Calculations on Sc4Co3Cu (P4/mmm, No. 123) with r2SCAN yield a zz component of the Cu electric-field-gradient tensor in its principal axis system of -1.49 ×10²¹ V/m², a η_Q(Cu) of 0.00, a size of the Cu NMR quadrupolar coupling C_Q of 7.94 MHz and a position of the highest-frequency peak in the copper NQR spectrum of 3.97 MHz.
With r²SCAN+rVV10, we obtain for C14H10Br2CoN2S2 (P2/c, No. 13) a zz component of the Br electric-field-gradient tensor in its principal axis system of 19.4 ×10²¹ V/m², a η_Q(Br) of 0.09, a size of the Br NMR quadrupolar coupling C_Q of 145 MHz and a position of the highest-frequency peak in the bromine NQR spectrum of 72.5 MHz.
Calculations on La2MgZn4Si3 (P-4m2, No. 115) with r2SCAN yield a zz component of the La electric-field-gradient tensor in its principal axis system of -7.26 ×10²¹ V/m², a η_Q(La) of 0.92, a size of the La NMR quadrupolar coupling C_Q of 36.1 MHz, a position of the highest-frequency peak in the lanthanum NQR spectrum of 7.04 MHz, a zz component of the Mg electric-field-gradient tensor in its principal axis system of -2.31 ×10²¹ V/m² and a η_Q(Mg) of 0.00.
With r2SCAN, we obtain for Ba2CeSnO6 (Fm-3m, No. 225) a zz component of the Ba electric-field-gradient tensor in its principal axis system of 0.00 ×10²¹ V/m², a zz component of the Ce electric-field-gradient tensor in its principal axis system of 0.00 ×10²¹ V/m², a zz component of the Sn electric-field-gradient tensor in its principal axis system of 0.00 ×10²¹ V/m², a zz component of the O electric-field-gradient tensor in its principal axis system of 3.88 ×10²¹ V/m², a η_Q(O) of 0.00 and a size of the O NMR quadrupolar coupling C_Q of 2.40 MHz.
Calculations on Ba2Pt4InSb3 (P-4m2, No. 115) with r2SCAN yield a zz component of the Ba electric-field-gradient tensor in its principal axis system of -1.71 ×10²¹ V/m², a η_Q(Ba) of 0.94, a size of the Ba NMR quadrupolar coupling C_Q of 9.76 MHz, a position of the highest-frequency peak in the barium NQR spectrum of 5.55 MHz, a zz component of the In electric-field-gradient tensor in its principal axis system of -4.02 ×10²¹ V/m² and a η_Q(In) of 0.00.
Calculations on Ca2ScF7 (P2_1/c, No. 14) with r2SCAN yield a zz component of the Sc electric-field-gradient tensor in its principal axis system of -2.05 ×10²¹ V/m², a η_Q(Sc) of 0.14, a size of the Sc NMR quadrupolar coupling C_Q of 10.9 MHz and a position of the highest-frequency peak in the scandium NQR spectrum of 2.33 MHz.
With r2SCAN, we obtain for Ca2NiRh3Sb4 (P-4m2) a zz component of the Ca electric-field-gradient tensor in its principal axis system of 0.61 ×10²¹ V/m², a η_Q(Ca) of 0.56, a size of the Ca NMR quadrupolar coupling C_Q of 0.598 MHz, a position of the highest-frequency peak in the calcium NQR spectrum of 0.124 MHz and a zz component of the Ni electric-field-gradient tensor in its principal axis system of 0.00 ×10²¹ V/m².
With r2SCAN, we obtain for Ca2Ru2Zn15 (R-3m, No. 166) a zz component of the Ca electric-field-gradient tensor in its principal axis system of -0.02 ×10²¹ V/m², a zz component of the Ru electric-field-gradient tensor in its principal axis system of 10.5 ×10²¹ V/m², a η_Q(Ru) of 0.01, a size of the Ru NMR quadrupolar coupling C_Q of 117 MHz and a position of the highest-frequency peak in the ruthenium NQR spectrum of 35.0 MHz.
Calculations on Ta4InC2As (P-6m2, No. 187) with r2SCAN yield a zz component of the In electric-field-gradient tensor in its principal axis system of -20.9 ×10²¹ V/m², a η_Q(In) of 0.00, a size of the In NMR quadrupolar coupling C_Q of 389 MHz, a position of the highest-frequency peak in the indium NQR spectrum of 64.9 MHz, a zz component of the C electric-field-gradient tensor in its principal axis system of 0.16 ×10²¹ V/m² and a η_Q(C) of 0.00.
With r²SCAN+rVV10, we obtain for SrTeCl6 (R-3, No. 148) a zz component of the Cl electric-field-gradient tensor in its principal axis system of 17.2 ×10²¹ V/m², a η_Q(Cl) of 0.18, a size of the Cl NMR quadrupolar coupling C_Q of 34.0 MHz and a position of the highest-frequency peak in the chlorine NQR spectrum of 17.1 MHz.
Calculations on La2Fe17C2 (C2/m, No. 12) with r2SCAN yield a zz component of the La electric-field-gradient tensor in its principal axis system of -12.3 ×10²¹ V/m², a η_Q(La) of 0.58, a size of the La NMR quadrupolar coupling C_Q of 61.5 MHz, a position of the highest-frequency peak in the lanthanum NQR spectrum of 12.7 MHz, a zz component of the C electric-field-gradient tensor in its principal axis system of 1.56 ×10²¹ V/m² and a η_Q(C) of 0.18.
Calculations on Ni3Rh2Ga8 (Cmmm) with r2SCAN yield a zz component of the Rh electric-field-gradient tensor in its principal axis system of -1.10 ×10²¹ V/m² and a η_Q(Rh) of 0.67.
Calculations on CsCeCoS3 (Cmcm, No. 63) with r²SCAN+rVV10 yield a zz component of the Cs electric-field-gradient tensor in its principal axis system of 6.08 ×10²¹ V/m², a η_Q(Cs) of 0.94, a size of the Cs NMR quadrupolar coupling C_Q of 0.504 MHz, a position of the highest-frequency peak in the cesium NQR spectrum of 0.098 MHz, a zz component of the Co electric-field-gradient tensor in its principal axis system of 1.98 ×10²¹ V/m² and a η_Q(Co) of 0.89.
With r2SCAN, we obtain for Mo2Ru5AlB2 (P4/mbm, No. 127) a zz component of the Mo electric-field-gradient tensor in its principal axis system of -7.23 ×10²¹ V/m², a η_Q(Mo) of 0.89, a size of the Mo NMR quadrupolar coupling C_Q of 3.85 MHz, a position of the highest-frequency peak in the molybdenum NQR spectrum of 1.04 MHz, a zz component of the Al electric-field-gradient tensor in its principal axis system of 0.35 ×10²¹ V/m² and a η_Q(Al) of 0.00.
With r2SCAN, we obtain for Nb6CrRu5 (Cmmm, No. 65) a zz component of the Cr electric-field-gradient tensor in its principal axis system of -1.10 ×10²¹ V/m², a η_Q(Cr) of 0.65, a size of the Cr NMR quadrupolar coupling C_Q of 4.00 MHz and a position of the highest-frequency peak in the chromium NQR spectrum of 2.14 MHz.
With r²SCAN+U, we obtain for NaTl2WF6 (C2/m, No. 12) a zz component of the Na electric-field-gradient tensor in its principal axis system of 0.008 ×10²¹ V/m², a η_Q(Na) of 0.91, a size of the Na NMR quadrupolar coupling C_Q of 0.019 MHz, a position of the highest-frequency peak in the sodium NQR spectrum of 0.011 MHz, a zz component of the Tl electric-field-gradient tensor in its principal axis system of -0.184 ×10²¹ V/m² and a η_Q(Tl) of 0.81.
With r2SCAN, we obtain for HfNbCr (Imma, No. 74) a zz component of the Hf electric-field-gradient tensor in its principal axis system of -4.20 ×10²¹ V/m², a η_Q(Hf) of 0.25, a size of the Hf NMR quadrupolar coupling C_Q of 342 MHz, a position of the highest-frequency peak in the hafnium NQR spectrum of 72.9 MHz, a zz component of the Nb electric-field-gradient tensor in its principal axis system of 5.11 ×10²¹ V/m² and a η_Q(Nb) of 0.94.
Calculations on TiVMoRh (P4mm) with r2SCAN yield a zz component of the Ti electric-field-gradient tensor in its principal axis system of 0.15 ×10²¹ V/m², a η_Q(Ti) of 0.00, a size of the Ti NMR quadrupolar coupling C_Q of 0.883 MHz, a position of the highest-frequency peak in the titanium NQR spectrum of 0.189 MHz, a zz component of the V electric-field-gradient tensor in its principal axis system of 0.37 ×10²¹ V/m² and a η_Q(V) of 0.00.
Calculations on Rb2Cd2PoO6 (C2/m, No. 12) with r2SCAN yield a zz component of the Rb electric-field-gradient tensor in its principal axis system of -9.65 ×10²¹ V/m², a η_Q(Rb) of 0.37, a size of the Rb NMR quadrupolar coupling C_Q of 31.1 MHz, a position of the highest-frequency peak in the rubidium NQR spectrum of 15.9 MHz, a zz component of the Cd electric-field-gradient tensor in its principal axis system of 8.08 ×10²¹ V/m² and a η_Q(Cd) of 0.21.
With r2SCAN, we obtain for TaFe2Pd (P4/mmm, No. 123) a zz component of the Ta electric-field-gradient tensor in its principal axis system of 0.22 ×10²¹ V/m², a η_Q(Ta) of 0.00, a size of the Ta NMR quadrupolar coupling C_Q of 17.0 MHz, a position of the highest-frequency peak in the tantalum NQR spectrum of 3.65 MHz, a zz component of the Fe electric-field-gradient tensor in its principal axis system of -2.20 ×10²¹ V/m² and a η_Q(Fe) of 0.56.
With r2SCAN, we obtain for TlAgCeF6 (P-31c, No. 163) a zz component of the Tl electric-field-gradient tensor in its principal axis system of 0.75 ×10²¹ V/m², a η_Q(Tl) of 0.00, a zz component of the Ag electric-field-gradient tensor in its principal axis system of 2.97 ×10²¹ V/m², a η_Q(Ag) of 0.00, a zz component of the Ce electric-field-gradient tensor in its principal axis system of 8.06 ×10²¹ V/m² and a η_Q(Ce) of 0.00.
With r2SCAN, we obtain for YMn6In6 (Imm2) a zz component of the Y electric-field-gradient tensor in its principal axis system of 1.63 ×10²¹ V/m² and a η_Q(Y) of 0.22.
With r²SCAN+rVV10, we obtain for C17H19ClN2O (P-1, No. 2) a zz component of the O electric-field-gradient tensor in its principal axis system of 13.0 ×10²¹ V/m², a η_Q(O) of 0.25, a size of the O NMR quadrupolar coupling C_Q of 8.05 MHz, a position of the highest-frequency peak in the oxygen NQR spectrum of 2.38 MHz, a zz component of the Cl electric-field-gradient tensor in its principal axis system of 34.9 ×10²¹ V/m² and a η_Q(Cl) of 0.13.
With r2SCAN, we obtain for Ca2Y5Fe2 (Cmce, No. 64) a zz component of the Ca electric-field-gradient tensor in its principal axis system of -1.71 ×10²¹ V/m², a η_Q(Ca) of 0.16, a size of the Ca NMR quadrupolar coupling C_Q of 1.68 MHz, a position of the highest-frequency peak in the calcium NQR spectrum of 0.360 MHz, a zz component of the Fe electric-field-gradient tensor in its principal axis system of -3.74 ×10²¹ V/m² and a η_Q(Fe) of 0.25.